DFT results

According to r²SCAN+rVV10, Rb3Tm2Cu4Br13 (Pn-3) (remark: 4f levels left out) has a distance to the convex hull of 10 meV per atom and a density of 4.85 g/cm3.

According to r2SCAN meta-GGA, MgBeSn2P4 (I-4) has an effective LO phonon energy ħω_LO of 44 meV.

According to r2SCAN meta-GGA, Yb2Ge (Pnma) has a calculated band gap in the presence of spin-orbit coupling of 0.00 eV.

At the DFT (PBEsol) level, GaBP2 (P-4m2) shows a Hill-averaged shear modulus GH of 83.68 GPa, an aggregate Young's modulus Y (VRH) of 203.1 GPa, an elastic stiffness constant C11 of 236.1 GPa, an elastic stiffness constant C12 of 35.17 GPa and an elastic stiffness constant C13 of 73.39 GPa.

According to r2SCAN meta-GGA, Gd2GeB2O8 (Pbcn) has a number of 4p electrons per germanium atom in filled states of 1.0, an occupied Ge 4p band center relative to the valence band maximum of -3.99 eV, a number of 2p electrons per boron atom in filled states of 1.0, an occupied B 2p band center relative to the valence band maximum of -5.05 eV, a number of 2p electrons per oxygen atom in filled states of 4.9 and an occupied O 2p band center relative to the valence band maximum of -2.44 eV.

At the PBEsol+D3(BJ) level, Ca2InSbO6 (R3) shows a mean atomic volume of 13 Å3/atom.

According to r²SCAN+U, CsGdCoO3 (Cmcm) has a formation enthalpy of -2.3 eV atom⁻¹.

At the r2SCAN meta-GGA level, Pd3Al7 (Im-3m) shows a wavelength of the reflectance dip of 480 nm and a minimum reflectance of the dip of 53 %.